Computed values

When cubic Laves phase Al2Lu is calculated with MACE-MPA-0 (a learned potential that was trained on PBE), at its own relaxed structure and not DFT's, the cell volume V (Z = 8) is 464.6 Å³.

We ran DFT-PBEsol on O4SnW (I41md, No. 109) and found that its cell volume is 297.8 Å³, its number of atoms in the cell is 24 and its volume per atom is 12.41 Å³.

We ran DFT-r2SCAN on CuGaSi2P4 (Pmn21) and found that its unit cell volume is 294.2 Å³ and its number of formula units Z is 2.

We ran RPBE on GaS9SbSm4 (Aea2, No. 41) and found that its volume of the unit cell (Z = 8) is 2911 Å³ and its volume per atom is 24.26 Å³.